Simulation summary

At the DFT (r2SCAN) level, Ag2Zn (space group No. 164) shows a unit-cell volume of 48.75 Å³ and a number of formula units Z of 1.

At the DFT (PBEsol) level, Mg2TaAlB8 (space group P6/mmm) shows a unit-cell volume of 109.0 Å³ and a number of atoms in the cell of 12.

At the DFT (PBEsol) level, TiSnO4 (space group No. 31) shows a unit-cell volume of 135.4 Å³ and a number of atoms in the cell of 12.

According to SevenNet-0+D3(BJ) (machine-learned potential), MgZnSiO4 (space group No. 8) has a unit-cell volume of 314.8 Å³ and a number of formula units Z of 4.

According to r2SCAN+rVV10, Tl4SrSe3 (space group No. 140) has a unit-cell volume (32 atoms) of 917.1 Å³.

At the DFT (r2SCAN) level, Fe4CoAl4Si (space group No. 6) shows a unit-cell volume (Z = 1) of 117.6 Å³ and a volume per atom of 11.76 Å³.

According to DFT (r2SCAN), NaBiO3 (space group Pnna) has a unit-cell volume (20 atoms) of 279.0 Å³.

According to DFT (r2SCAN), CeSi (space group No. 62) has a unit-cell volume of 195.5 Å³ and a number of formula units Z of 4.

At the MACE-MPA-0+D3(BJ) (machine-learned potential) level, LiCrF4 (space group P2/m) shows a unit-cell volume (6 atoms) of 67.70 Å³ and a volume per atom of 11.28 Å³.

At the DFT (r2SCAN) level, Ta5Cr4Mn (space group No. 123) shows a unit-cell volume of 146.9 Å³ and a number of formula units Z of 1.

At the MACE-MPA-0 (machine-learned potential) level, Ir4Ni2Pd3 (space group Immm) shows a unit-cell volume of 251.5 Å³, a number of atoms in the cell of 18 and a volume per atom of 13.97 Å³.

At the r2SCAN+D3(BJ) level, SiP (space group No. 12) shows a unit-cell volume (24 atoms) of 490.4 Å³.

According to hybrid DFT (HSE06), Cu2CdSiS4 (space group No. 31) has a unit-cell volume of 311.8 Å³, a number of atoms in the cell of 16 and a volume per atom of 19.49 Å³.

According to DFT (r2SCAN), NaSbO2 (space group No. 4) has a unit-cell volume (Z = 2) of 126.3 Å³ and a volume per atom of 15.79 Å³.

According to PET-MAD-S 1.6+D3(BJ) (machine-learned potential), W2S3Te (space group No. 12) has a unit-cell volume of 474.3 Å³ and a number of formula units Z of 4.

At the TPSS level, PdTe2 (space group P-3m1) shows a unit-cell volume (3 atoms) of 74.88 Å³.

At the rMS-RPBEl level, BaIr2Cd (space group No. 166) shows a unit-cell volume (hexagonal axes, 12 atoms) of 314.1 Å³.

According to optB86b-vdW, TaS2 (space group R-3m) has a unit-cell volume (hexagonal axes) of 177.4 Å³ and a number of formula units Z of 3.

According to r2SCAN+rVV10, Hf7Ta7O12H10 (space group P-4m2) has a unit-cell volume of 367.9 Å³ and a number of atoms in the cell of 36.

At the r2SCAN+rVV10 level, PdSnS (space group No. 29) shows a unit-cell volume of 232.1 Å³ and a number of atoms in the cell of 12.

At the DFT (r2SCAN) level, ReMnGe3 (space group P-4c2) shows a unit-cell volume of 312.0 Å³ and a number of atoms in the cell of 20.

At the r2SCAN+rVV10 level, Rb2SrGeBr6 (space group No. 14) shows a unit-cell volume of 695.4 Å³ and a number of formula units Z of 2.

At the hybrid DFT (HSE06) level, BaCdAl4O8 (space group No. 162) shows a unit-cell volume (14 atoms) of 175.1 Å³.

According to r2SCAN+D3(BJ), Hf2Zr3Se7Te3 (space group No. 8) has a unit-cell volume of 816.8 Å³ and a number of formula units Z of 2.

At the DFT (r2SCAN) level, MgHfRh2 (space group No. 123) shows a unit-cell volume (Z = 1) of 63.32 Å³.

According to DFT (r2SCAN), Ru4Pt3 (space group No. 166) has a unit-cell volume (hexagonal axes, 21 atoms) of 300.5 Å³.

At the hybrid DFT (HSE06) level, Hf3Zr2VN6 (space group No. 156) shows a unit-cell volume (12 atoms) of 134.1 Å³.

At the DFT (r2SCAN) level, Mg2Cr3N5 (space group No. 36) shows a unit-cell volume of 462.0 Å³ and a number of formula units Z of 4.

At the rSCAN level, zincblende WC shows a unit-cell volume of 102.1 Å³ and a number of atoms in the cell of 8.

At the DFT (r2SCAN) level, Mg2HfZrO6 (space group Fm-3m) shows a unit-cell volume (40 atoms) of 538.6 Å³ and a volume per atom of 13.46 Å³.

According to MACE-MPA-0 (a learned potential that was trained on PBE), at its own relaxed structure and not DFT's, C14 ScFe2 (space group No. 194) has a unit-cell volume of 172.3 Å³ and a number of atoms in the cell of 12.

According to HISS, PbZn3STe3 (space group No. 160) has a unit-cell volume (hexagonal axes) of 708.9 Å³ and a number of atoms in the cell of 24.